{"formula": "orthorhombic CsEuI3", "sg": "#62", "xc": "DFT-PBE", "volume of the conventional unit cell [Å³]": 1013, "number of formula units Z": 4, "volume per atom [Å³]": 50.65}
{"formula": "zinc-blende ZnPo", "xc": "DFT-r2SCAN", "cell volume [Å³]": 253.2, "number of formula units Z": 4, "volume per atom [Å³]": 31.64}
{"formula": "CaMgAl", "sg": "Imma", "xc": "DFT-r2SCAN", "unit cell volume (12 atoms) [Å³]": 291.6, "volume per atom [Å³]": 24.30}
{"formula": "Ga4PBiSb2", "sg": "P-42m", "xc": "DFT-r2SCAN", "volume of the unit cell (8 atoms) [Å³]": 217.5}
{"formula": "tetragonal plutonium monoantimonide", "sg": "#123", "xc": "DFT (LDA)", "volume of the conventional unit cell [Å³]": 47.96, "number of atoms in the cell": 2, "volume per atom [Å³]": 23.98}
{"formula": "monoclinic rhodium vanadate", "sg": "#13", "xc": "r²SCAN+U", "unit cell volume (Z = 2) [Å³]": 118.6}
{"formula": "rhombohedral NaLiTaNbO6", "sg": "#146", "xc": "DFT-PBE", "unit cell volume (hexagonal axes) [Å³]": 350.5, "number of formula units Z": 3}
{"formula": "21R-SiC", "sg": "R3m", "xc": "non-SCC DFTB (tight binding)", "unit cell volume (hexagonal axes, 42 atoms) [Å³]": 442.7}
{"formula": "tetragonal ZrPd6Bi", "sg": "#123", "xc": "rMS-RPBEl", "unit-cell volume [Å³]": 132.3, "number of atoms in the cell": 8}
{"formula": "HfHg", "sg": "P4/nmm", "xc": "r²SCAN+rVV10", "cell volume (Z = 2) [Å³]": 84.16}
{"formula": "La2NiZn", "sg": "Amm2", "xc": "DFT-r2SCAN", "conventional cell volume (Z = 2) [Å³]": 204.5}
{"formula": "orthorhombic Si3GeSn2", "sg": "#44", "xc": "GFN1-xTB (tight binding)", "conventional cell volume (12 atoms) [Å³]": 306.1}
{"formula": "rhombohedral Ga3AlS6", "sg": "#146", "xc": "MACE-MPA-0 (machine-learned potential)", "unit cell volume (hexagonal axes) [Å³]": 556.3, "number of formula units Z": 3}
{"formula": "orthorhombic AuGa", "sg": "#62", "xc": "DFT-r2SCAN", "cell volume V [Å³]": 141.9, "number of formula units Z": 4}
{"formula": "rhombohedral TlBi2Se4", "sg": "#166", "xc": "r²SCAN+rVV10", "volume of the conventional unit cell (hexagonal axes, 21 atoms) [Å³]": 592.8}
{"formula": "tetragonal Cs2AgBiF6", "sg": "#87", "xc": "r²SCAN+rVV10", "unit cell volume (Z = 2) [Å³]": 400.2}
{"formula": "hexagonal dinickel silicide", "sg": "#189", "xc": "MACE-MPA-0 (machine-learned potential)", "cell volume V [Å³]": 99.08, "number of formula units Z": 3, "volume per atom [Å³]": 11.01}
{"formula": "cubic RuZnGaAl", "sg": "#216", "xc": "DFT-PBEsol", "unit cell volume [Å³]": 220.7, "number of atoms in the cell": 16, "volume per atom [Å³]": 13.80}
{"formula": "inverse trirutile Cr2TeO6", "xc": "SevenNet-l3i5 (machine-learned potential)", "volume of the unit cell [Å³]": 196.9, "number of formula units Z": 2, "volume per atom [Å³]": 10.94}
{"formula": "C2N2Se", "sg": "Pbca", "xc": "r²SCAN+D3(BJ)", "cell volume V [Å³]": 726.8, "number of formula units Z": 8}
{"formula": "hexagonal Li2MgSi", "sg": "#186", "xc": "DFT-r2SCAN", "unit cell volume (8 atoms) [Å³]": 137.4}
{"formula": "tetragonal Au2Cu2SnSb", "sg": "#107", "xc": "MACE-MPA-0 (machine-learned potential)", "unit cell volume [Å³]": 228.6, "number of formula units Z": 2}
{"formula": "KAgTe", "sg": "P4/nmm", "xc": "r²SCAN+rVV10", "volume of the conventional unit cell (6 atoms) [Å³]": 178.9}
{"formula": "tetragonal Ta3Ni4", "sg": "#139", "xc": "DFT-r2SCAN", "unit cell volume [Å³]": 191.9, "number of formula units Z": 2}
{"formula": "LuGeTeO6", "sg": "P312", "xc": "MACE-MPA-0 (machine-learned potential)", "unit-cell volume (9 atoms) [Å³]": 112.4}
{"formula": "Cd2Mg2STe3", "sg": "Pmm2", "xc": "DFT-r2SCAN", "unit cell volume [Å³]": 252.2, "number of formula units Z": 1, "volume per atom [Å³]": 31.53}
{"formula": "Pt4Pd5Zn4", "sg": "I4/m", "xc": "DFT-PBEsol", "unit-cell volume [Å³]": 369.6, "number of formula units Z": 2}
{"formula": "CaFeGaO4", "sg": "Cmcm", "xc": "r²SCAN+U", "unit cell volume (Z = 4) [Å³]": 362.9}
{"formula": "triclinic BiInWSe5", "sg": "#1", "xc": "r²SCAN+rVV10", "volume of the unit cell [Å³]": 811.5, "number of formula units Z": 4}
{"formula": "orthorhombic SnGeSi2O8", "sg": "#35", "xc": "DFT-PBEsol", "unit-cell volume [Å³]": 222.4, "number of formula units Z": 2, "volume per atom [Å³]": 9.268}
{"formula": "tetragonal CoNi2In", "sg": "#123", "xc": "MS-B86bl", "cell volume (4 atoms) [Å³]": 52.51}
{"formula": "monoclinic NbV5Ga6", "sg": "#10", "xc": "DFT-r2SCAN", "volume of the unit cell [Å³]": 176.6, "number of formula units Z": 1, "volume per atom [Å³]": 14.72}